DFT results

Formula	Space group	Method	Remark	Result
ordered Mg$_{0.5}$Zn$_{0.5}$O	No. 156	SevenNet-0 (machine-learned potential)	-	unit cell volume 49.24 Å³; number of atoms in the cell 4; volume per atom 12.31 Å³
Ti$_2$VO$_4$	No. 65	r²SCAN+U	-	volume of the unit cell (14 atoms) 149.5 Å³; volume per atom 10.68 Å³
NiAuZn$_3$	No. 11	PET-OMat-S (machine-learned potential)	-	unit cell volume (Z = 2) 143.0 Å³
Ta$_6$AsP$_5$	No. 189	DFT-PBEsol	-	cell volume V 188.0 Å³; number of atoms in the cell 12
MgI2	P63mc	PET-OMat-S+D3(BJ) (machine-learned potential)	-	conventional cell volume 201.1 Å³; number of atoms in the cell 6
zinc-blende germanium carbide	No. 216	SCAN+rVV10	-	cell volume (8 atoms) 95.02 Å³; volume per atom 11.88 Å³
RaMo$_3$Te$_3$	No. 176	r²SCAN+rVV10	-	volume of the unit cell (Z = 2) 375.9 Å³
LaZnIn$_2$	No. 12	PET-MAD-S 1.6 (machine-learned potential)	-	cell volume (Z = 2) 201.4 Å³
NbSiC$_2$	No. 160	DFT-PBEsol	-	volume of the conventional unit cell (hexagonal axes, Z = 3) 145.7 Å³
Ni3Rh	Pm-3m	DFT-r2SCAN	-	conventional cell volume (Z = 1) 46.19 Å³; volume per atom 11.55 Å³
YNi$_4$P$_2$	No. 136	r²SCAN+rVV10	-	conventional cell volume 176.7 Å³; number of formula units Z 2
KCuO$_2$ (potassium cuprate(III))	No. 63	DFT-PBEsol	-	cell volume V 276.4 Å³; number of formula units Z 4
Mg$_2$PCl	No. 122	r²SCAN+rVV10	-	cell volume (16 atoms) 394.2 Å³
tetragonal lead(II) titanate	No. 99	AM05	doubtful: it relaxed to a cell whose proportions differ from the given one's by over 8%	unit-cell volume 66.39 Å³; number of atoms in the cell 5
Ba$_4$CaCu$_2$V$_4$F$_{28}$	No. 5	r²SCAN+U	-	unit cell volume (Z = 2) 1099 Å³
Hf$_2$Ga$_2$C	No. 166	rMS-RPBEl	-	unit-cell volume (hexagonal axes) 260.5 Å³; number of atoms in the cell 15; volume per atom 17.37 Å³
ZrSiC$_2$	No. 26	PET-OMat-S (machine-learned potential)	-	cell volume (Z = 2) 104.4 Å³
CoAlGeO5	P-1	DFT-r2SCAN	-	conventional cell volume (Z = 4) 307.5 Å³
Hf3Zr3C2N2	Pm	DFT (LDA)	-	unit-cell volume (10 atoms) 140.7 Å³
MgTe	R3m	r²SCAN+rVV10	-	unit cell volume (hexagonal axes) 601.4 Å³; number of atoms in the cell 18
HoPdSi	No. 62	DFT-PBE	-	cell volume V 224.6 Å³; number of atoms in the cell 12; volume per atom 18.72 Å³
LuRu2RhB2	Cmmm	PET-OMat-S (machine-learned potential)	-	unit cell volume (12 atoms) 156.2 Å³
Sr2HfNbO6	P2_1/c, no. 14	DFT-r2SCAN	-	unit cell volume 267.6 Å³; number of atoms in the cell 20
Mg$_2$ScZn	No. 99	DFT-PBEsol	-	cell volume V 80.28 Å³; number of formula units Z 1